First-principles data

When Ba1 O6 Sr1 Zr2 (P4/mmm, no. 123) is calculated with r2SCAN meta-GGA, the total spin moment is 0.00 μB/formula unit.
We ran r2SCAN+rVV10 on Mg4In3Al5S16 (P-1) and found that its total magnetic moment per formula unit is 0.00 μB.
When In1 Mg1 Sc1 (P3m1, no. 156) is calculated with r2SCAN meta-GGA, the magnetic moment per formula unit is 0.00 μB.
When Fe2 I6 Pb1 (C2/m, no. 12) is calculated with HSE06 hybrid DFT (remark: another spin order may be lower), the total spin moment is 8.00 μB/formula unit.
When F6 Ni1 U1 (R-3, no. 148) is calculated with r2SCAN+rVV10, the magnetic moment per formula unit is 0.00 μB.
When MnMoF5 (C2/c) is calculated with r2SCAN+U, the total spin moment is 2.00 μB per formula unit.
When CsSrMn2I8 (P-3) is calculated with r2SCAN+U+rVV10, the magnetic moment is 9.0 μB/formula unit.
When Ga6 Pt1 Ru5 (Immm, no. 71) is calculated with r2SCAN meta-GGA, the net magnetic moment is 0.00 μB per formula unit.
We ran DFT (PBEsol) on CdHgVO4 (Cm) (remark: another spin order may be lower) and found that its net moment per formula unit is 0.96 μB.
When Co1 Mo3 P4 (R-3m, no. 166) is calculated with r2SCAN+rVV10, the magnetic moment is 0.00 μB/formula unit.
When Ba3 Nb2 O12 Ti2 (R3m, no. 160) is calculated with r2SCAN meta-GGA, the net moment is 0.00 μB/formula unit.
When Cd2 Mn1 Zn4 (I4/mmm, no. 139) is calculated with HSE06 hybrid DFT (remark: not the ground state), the magnetic moment is 3.68 μB/formula unit.
We ran DFT (PBEsol) on Br2 Cu3 O4 Sr2 (I4/mmm, no. 139) (remark: doubtful; other calculations of this phase find no net moment) and found that its magnetic moment is 0.82 μB per formula unit.
We ran r2SCAN meta-GGA on B14 Er3 Pd2 (Cmmm, no. 65) (remark: 4f moments left out) and found that its net magnetic moment is 0.00 μB/formula unit.
When Cs6 Na1 Sb1 Te1 (P-6, no. 174) is calculated with r2SCAN meta-GGA, the magnetic moment is 0.00 μB/formula unit.
We ran BEEF-vdW on Ca2 Co1 Cu2 O2 S2 (I4/mmm, no. 139) (remark: doubtful; another spin order may be lower) and found that its magnetic moment is 1.25 μB/formula unit.
When strontium hydride bromide (P4/nmm, no. 129) is calculated with r2SCAN+rVV10, the magnetic moment is 0.00 μB per formula unit.
We ran DFT-LDA on manganese phosphorus triselenide (R-3, no. 148) (remark: not the ground state) and found that its net moment per formula unit is 4.43 μB.
When Ag1 Co2 Cu1 (R3m, no. 160) is calculated with r2SCAN meta-GGA (remark: another spin order may be lower), the net moment per formula unit is 3.67 μB.
We ran r2SCAN+rVV10 on K3 Pa1 Sc2 Te6 (C2/m, no. 12) and found that its total magnetic moment is 1.96 μB/formula unit.
When GaAlTeS (P63mc) is calculated with r2SCAN+rVV10, the total magnetic moment is 0.00 μB per formula unit.
When TlPt2Se3 (P-3m1) is calculated with r2SCAN+rVV10, the total spin moment is 0.00 μB/formula unit.
When Hf2Ti3Ga4 (P21/c) is calculated with r2SCAN meta-GGA, the total spin moment per formula unit is 0.00 μB.
We ran SOGGA on Fe3 S4 Ti2 (Cm, no. 8) (remark: another spin order may be lower) and found that its total spin moment per formula unit is 5.62 μB.
We ran r2SCAN meta-GGA on scandium phosphate (P6422, no. 181) and found that its total magnetic moment per formula unit is 0.00 μB.
When BaCoTe2O8 (C2/m) is calculated with PBEsol+U (remark: other calculations of this phase find no net moment), the magnetic moment is 3.0 μB/formula unit.
We ran r2SCAN meta-GGA on Br1 Li3 S3 Te1 (R3m, no. 160) and found that its net moment per formula unit is 0.00 μB.
We ran r2SCAN meta-GGA on Ag2 K2 O6 Te1 (C2/m, no. 12) and found that its total magnetic moment per formula unit is 0.00 μB.
When Fe1 Ir4 Mg3 (P4/mmm, no. 123) is calculated with WC (remark: another spin order may be lower), the magnetic moment is 3.15 μB per formula unit.
When β-diniobium nitride is calculated with r2SCAN meta-GGA, the magnetic moment is 0.00 μB per formula unit.
When Y3Au7Sn3 (P63/m) is calculated with r2SCAN meta-GGA, the magnetic moment is 0.00 μB/formula unit.
When ReB2 (R-3m) is calculated with r2SCAN meta-GGA, the total magnetic moment is 0.00 μB/formula unit.